Simulation summary

We ran HSE on SrBe2(PO4)2 [P21/c] and found that its theoretical E_gap is 7.73 eV.
We ran GGA-PBEsol on FeLaSr [Cmcm] and found that its volume is 31.4 Å³/atom.
When O4PbSnSr [Cmcm] is calculated with GW (G0W0@r2SCAN), the theoretical E_gap is 4.03 eV.
We ran GGA-PBEsol on AgAs2In3S2 [P-4m2] (1.5 GPa) and found that its lowest optical-branch frequency at the BZ center (negative for an imaginary mode) is 32.13 cm^-1.
When Au6GaZn5 [Cmmm] is calculated with r²SCAN, the closest Au–Zn contact distance is 2.71 Å and the closest Au–Ga contact distance is 2.73 Å.
When Hf4PN3 [P63/mmc] is calculated with HSE, the theoretical band gap with SOC is 0.00 eV.
When Sc4AgAu2Ga [R-3m] is calculated with r²SCAN, the mean imaginary part of the interband dielectric function from 800 to 2500 nm is 12.
When In4Bi3 [R-3] is calculated with r2SCAN+rVV10, the ε_2 at 3 eV excluding the intraband (Drude) term is 13 and the ε_2 at 5 eV excluding the intraband (Drude) term is 3.1.
We ran r2SCAN+rVV10 on C30H37NO6 [P1] and found that its occupation n_2p per C atom is 2.8, its VBM-referenced center of mass of the occupied C 2p partial DOS is -5.21 eV, its occupation n_1s per H atom is 0.7, its VBM-referenced center of mass of the occupied H 1s partial DOS is -5.41 eV, its occupation n_2p per O atom is 4.4 and its VBM-referenced center of mass of the occupied O 2p partial DOS is -4.33 eV.
We ran r²SCAN on InTi2Zn [P4/mmm] and found that its ε_2 at 0.5 eV excluding the intraband (Drude) term is 27, its ε_2 at 0.75 eV excluding the intraband (Drude) term is 26, its ε_2 at 1 eV excluding the intraband (Drude) term is 30, its ε_2 at 1.25 eV excluding the intraband (Drude) term is 29, its ε_2 at 1.5 eV excluding the intraband (Drude) term is 24 and its ε_2 at 2 eV excluding the intraband (Drude) term is 18.
We ran r²SCAN on BaPt3Ge3 [Pm-3n] and found that its N_5d(E_F) of Ba in states/(eV·Ba atom) is 0.56, its N_5d(E_F) of Pt in states/(eV·Pt atom) is 0.26, its N_4s(E_F) of Ge in states/(eV·Ge atom) is 0.060 and its N_4p(E_F) of Ge in states/(eV·Ge atom) is 0.51.
We ran r²SCAN on BaCdFP [P4/nmm] and found that its electron Fröhlich coupling constant is 1.20, its electron polaron stabilization energy is 41 meV, its electron polaron effective mass is 0.36 m_e and its mean polar LO phonon energy is 33 meV.